DFT results

Nb2GdO6 (space group P-1); r2SCAN+rVV10; unit cell volume (18 atoms) 245.5 Å³
UAuI6 (space group C2/m); r2SCAN+rVV10; volume of the conventional unit cell 629.0 Å³; number of formula units Z 2
AlAu2Sc (space group Fm-3m); SCAN; volume of the unit cell (Z = 4) 273.2 Å³
SnCrKS4 (space group Pm); r2SCAN; unit cell volume 172.5 Å³; number of formula units Z 1; volume per atom 24.64 Å³
Zr6TiLu (space group P-6m2); r2SCAN; volume of the unit cell 185.6 Å³; number of formula units Z 1
Pd6Ca2B (space group Fm-3m); mBEEF; unit cell volume (36 atoms) 576.0 Å³
MnTiHfPb3O9 (space group P3m1); MACE-MPA-0 (machine-learned potential); unit cell volume 196.6 Å³; number of formula units Z 1
AlSc2N3 (space group Immm); SevenNet-l3i5 (machine-learned potential); volume of the unit cell (12 atoms) 127.7 Å³
Zr4Mg3 (space group I4/mmm); PET-MAD-S 1.6 (machine-learned potential) (remark: doubtful: this method may have relaxed the cell to another structure than the given one); unit cell volume (Z = 2) 325.1 Å³; volume per atom 23.22 Å³
Ca2ZnSi (space group Fm-3m); r2SCAN; unit cell volume (16 atoms) 375.8 Å³
Cs3NiO2(SeO3) (space group P-1); r2SCAN+U; conventional cell volume 490.4 Å³; number of formula units Z 2; volume per atom 24.52 Å³
HfScP2 (space group I41/amd); PBEsol; unit cell volume 282.0 Å³; number of formula units Z 4; volume per atom 17.62 Å³